Calculated properties

CuInSSe (P3m1) by PET-MAD-S 1.6 (machine-learned potential) → unit-cell volume (Z = 1) 92.05 Å³